Calculated properties

compound	space group	system	functional	remark	result
W2NiB2	Immm	holes	HSE06 with spin–orbit coupling	-	Seebeck coefficient at 900 K (doping 1e+18 per cm³) 10 μV/K; Seebeck coefficient at 900 K (doping 1e+19 per cm³) 10 μV/K; Seebeck coefficient at 900 K (doping 1e+20 per cm³) 18 μV/K; Seebeck coefficient at 900 K (doping 1e+21 per cm³) 73 μV/K
orthorhombic lanthanum yttrium oxide	Imma, orthorhombic	p-type carriers	HSE06 with spin–orbit coupling	-	Seebeck coefficient at 900 K (doping 1e+18 per cm³) 795 μV/K; Seebeck coefficient at 900 K (doping 1e+19 per cm³) 597 μV/K; Seebeck coefficient at 900 K (doping 1e+20 per cm³) 401 μV/K; Seebeck coefficient at 900 K (doping 1e+21 per cm³) 225 μV/K
trigonal ordered Rb1.5Na0.5BeF4	P-3m1, trigonal	p-type carriers	r2SCAN with spin–orbit coupling	The holes are so heavy that they may hop rather than move in bands, which the calculation assumes	Seebeck coefficient at 900 K (doping 1e+18 per cm³) 883 μV/K; Seebeck coefficient at 900 K (doping 1e+19 per cm³) 685 μV/K; Seebeck coefficient at 900 K (doping 1e+20 per cm³) 486 μV/K; Seebeck coefficient at 900 K (doping 1e+21 per cm³) 288 μV/K
orthorhombic Br1 Lu1 S1	Pmmn, orthorhombic	p-type carriers	r2SCAN with spin–orbit coupling	-	Seebeck coefficient at 900 K (doping 1e+18 per cm³) 688 μV/K; Seebeck coefficient at 900 K (doping 1e+19 per cm³) 490 μV/K; Seebeck coefficient at 900 K (doping 1e+20 per cm³) 299 μV/K; Seebeck coefficient at 900 K (doping 1e+21 per cm³) 144 μV/K
trigonal holmium oxysulfide	P-3m1, trigonal	p-type carriers	HSE06	-	Seebeck coefficient at 900 K (doping 1e+18 per cm³) 726 μV/K; Seebeck coefficient at 900 K (doping 1e+19 per cm³) 528 μV/K; Seebeck coefficient at 900 K (doping 1e+20 per cm³) 330 μV/K; Seebeck coefficient at 900 K (doping 1e+21 per cm³) 138 μV/K
cubic strontium germanate	Pm-3m, cubic	electron carriers	HSE06 with spin–orbit coupling	-	Seebeck coefficient at 900 K (doping 1e+18 per cm³) -431 μV/K; Seebeck coefficient at 900 K (doping 1e+19 per cm³) -239 μV/K; Seebeck coefficient at 900 K (doping 1e+20 per cm³) -86 μV/K
monoclinic Be3 K4 O5	C2/c, monoclinic	electron carriers	r2SCAN with spin–orbit coupling	-	Seebeck coefficient at 900 K (doping 1e+18 per cm³) -552 μV/K; Seebeck coefficient at 900 K (doping 1e+19 per cm³) -355 μV/K; Seebeck coefficient at 900 K (doping 1e+20 per cm³) -172 μV/K
triclinic Se3 Si1 Tl2	P-1, triclinic	electron carriers	HSE06 with spin–orbit coupling	-	Seebeck coefficient at 900 K (doping 1e+18 per cm³) -709 μV/K; Seebeck coefficient at 900 K (doping 1e+19 per cm³) -511 μV/K; Seebeck coefficient at 900 K (doping 1e+20 per cm³) -314 μV/K; Seebeck coefficient at 900 K (doping 1e+21 per cm³) -125 μV/K
orthorhombic molybdenum trioxide	Cmcm, orthorhombic	electron carriers	HSE06 with spin–orbit coupling	-	Seebeck coefficient at 900 K (doping 1e+18 per cm³) -716 μV/K; Seebeck coefficient at 900 K (doping 1e+19 per cm³) -518 μV/K; Seebeck coefficient at 900 K (doping 1e+20 per cm³) -321 μV/K; Seebeck coefficient at 900 K (doping 1e+21 per cm³) -130 μV/K
monoclinic Cu1 Ga1 O8 S2	C2/m, monoclinic	p-type carriers	HSE06 with spin–orbit coupling	The holes are so heavy that they may hop rather than move in bands, which the calculation assumes	Seebeck coefficient at 900 K (doping 1e+18 per cm³) 822 μV/K; Seebeck coefficient at 900 K (doping 1e+19 per cm³) 624 μV/K; Seebeck coefficient at 900 K (doping 1e+20 per cm³) 425 μV/K; Seebeck coefficient at 900 K (doping 1e+21 per cm³) 221 μV/K
tetragonal Pb3 Sn1 Te4	P4/mmm, tetragonal	p-type carriers	HSE06 with spin–orbit coupling	-	Seebeck coefficient at 900 K (doping 1e+18 per cm³) -14 μV/K; Seebeck coefficient at 900 K (doping 1e+19 per cm³) 51 μV/K; Seebeck coefficient at 900 K (doping 1e+20 per cm³) 208 μV/K; Seebeck coefficient at 900 K (doping 1e+21 per cm³) 103 μV/K
rhombohedral silver orthotellurate	R-3, rhombohedral	electron carriers	r2SCAN with spin–orbit coupling	The undoped crystal's own electrons and holes change the coefficient by 10 μV/K or more up to 10¹⁹ per cm³ at 600 K and up to 10¹⁹ at 900 K, and the second set's often at heavier doping and lower temperature too. Those values hang on the gap, and on giving electrons and holes the same relaxation time. r2SCAN usually makes a gap too narrow. HSE06 gives these bands a gap of 1.20 eV	Seebeck coefficient at 900 K (doping 1e+18 per cm³) -160 μV/K; Seebeck coefficient at 900 K (doping 1e+19 per cm³) -184 μV/K; Seebeck coefficient at 900 K (doping 1e+20 per cm³) -176 μV/K